Crystal	Symmetry	Functional	Result
AlGaO<sub>3</sub>	R32, no. 155	r2SCAN	root-mean-square displacement of Ga along one axis at 0 K 0.035 Å; root-mean-square displacement of Al along one axis at 0 K 0.042 Å; root-mean-square displacement of O along one axis at 0 K 0.048 Å
SnMnMgO<sub>4</sub>	Imma, no. 74	r²SCAN+U	root-mean-square displacement of Mg along one axis at 0 K 0.050 Å; root-mean-square displacement of Mn along one axis at 0 K 0.043 Å; root-mean-square displacement of Sn along one axis at 0 K 0.031 Å; root-mean-square displacement of O along one axis at 0 K 0.053 Å
NaI·2H2O	P-1	r²SCAN+rVV10	root-mean-square displacement of Na along one axis at 0 K 0.077 Å; root-mean-square displacement of O along one axis at 0 K 0.084 Å; root-mean-square displacement of H along one axis at 0 K 0.163 Å; root-mean-square displacement of I along one axis at 0 K 0.053 Å
KDyS2	R-3m	r²SCAN+rVV10	root-mean-square displacement of K along one axis at 0 K 0.059 Å; root-mean-square displacement of Dy along one axis at 0 K 0.034 Å; root-mean-square displacement of S along one axis at 0 K 0.051 Å
WCrO<sub>4</sub>	Cmmm, no. 65	r²SCAN+U	root-mean-square displacement of Cr along one axis at 0 K 0.035 Å; root-mean-square displacement of W along one axis at 0 K 0.025 Å; root-mean-square displacement of O along one axis at 0 K 0.051 Å
Ni<sub>3</sub>Y	R-3m, no. 166	r2SCAN	root-mean-square displacement of Y along one axis at 0 K 0.039 Å; root-mean-square displacement of Ni along one axis at 0 K 0.042 Å
marcasite-type iron diselenide	Pnnm, no. 58	r2SCAN	root-mean-square displacement of Fe along one axis at 0 K 0.036 Å; root-mean-square displacement of Se along one axis at 0 K 0.035 Å
quadruple perovskite CaCu3Mn4O12	Im-3	r²SCAN+U	root-mean-square displacement of Ca along one axis at 0 K 0.046 Å; root-mean-square displacement of Cu along one axis at 0 K 0.038 Å; root-mean-square displacement of Mn along one axis at 0 K 0.033 Å; root-mean-square displacement of O along one axis at 0 K 0.052 Å
double perovskite CoSr<sub>2</sub>TeO<sub>6</sub>	-	r²SCAN+U	root-mean-square displacement of Sr along one axis at 0 K 0.041 Å; root-mean-square displacement of Co along one axis at 0 K 0.040 Å; root-mean-square displacement of Te along one axis at 0 K 0.028 Å; root-mean-square displacement of O along one axis at 0 K 0.060 Å
GaAl3Sb4	P-43m	r²SCAN+rVV10	root-mean-square displacement of Ga along one axis at 0 K 0.045 Å; root-mean-square displacement of Al along one axis at 0 K 0.054 Å; root-mean-square displacement of Sb along one axis at 0 K 0.039 Å
Ba<sub>5</sub>O<sub>13</sub>P<sub>3</sub>	P6<sub>3</sub>/m, no. 176	r2SCAN	root-mean-square displacement of Ba along one axis at 0 K 0.039 Å; root-mean-square displacement of P along one axis at 0 K 0.043 Å; root-mean-square displacement of O along one axis at 0 K 0.069 Å
CrCoNiO<sub>4</sub>	P4<sub>1</sub>22, no. 91	r²SCAN+U	root-mean-square displacement of Ni along one axis at 0 K 0.038 Å; root-mean-square displacement of Co along one axis at 0 K 0.039 Å; root-mean-square displacement of Cr along one axis at 0 K 0.036 Å; root-mean-square displacement of O along one axis at 0 K 0.052 Å
Al<sub>4</sub>SrBaO<sub>8</sub>	Imm2, no. 44	r2SCAN	root-mean-square displacement of Ba along one axis at 0 K 0.040 Å; root-mean-square displacement of Sr along one axis at 0 K 0.040 Å; root-mean-square displacement of Al along one axis at 0 K 0.043 Å; root-mean-square displacement of O along one axis at 0 K 0.059 Å
Cd2P3Cl	C2/c	r2SCAN	root-mean-square displacement of Cd along one axis at 0 K 0.047 Å; root-mean-square displacement of P along one axis at 0 K 0.049 Å; root-mean-square displacement of Cl along one axis at 0 K 0.068 Å